sapphire (Al₂O₃), Zn–vacancy defect pair (Zn(Al)–Va(Al)) by PBE0 (remark: Zn_Al–v_Al(+2) can rearrange into a lower defect; Zn_Al–v_Al can rearrange into a lower defect; v_Al(+2) can rearrange into a lower defect; the host may rearrange around v_Al(+2); v_Al can rearrange into a lower defect) → binding energy Eb for (Zn(Al)-Va(Al))²⁺ formed from Zn(Al)⁰ + Va(Al)²⁺ (positive if bound) 0.11 eV
o-HfO₂ [No. 29], Mg–Sc defect pair (Mg(Hf)–Sc(Hf)) by HSE06 hybrid DFT (remark: the host may rearrange around Mg_Hf(0)) → binding energy Eb for (Mg(Hf)-Sc(Hf))⁻ formed from Mg(Hf)⁰ + Sc(Hf)⁻ (positive if bound) 0.82 eV